Simulation summary

Ba₃Rh(CN)₃ [P6₃/m] by r2SCAN -> net magnetic moment 0.00 μB per formula unit
CuBe3AlO5 [P63mc] by r2SCAN -> net magnetic moment 0.00 μB per formula unit
LiPtBe₂ [F4̄3m] by r2SCAN -> net magnetic moment 0.00 μB per formula unit
CaIrO₃ [Cmcm] by r2SCAN (remark: the magnetic order is undecided) -> net magnetic moment 0.00 μB per formula unit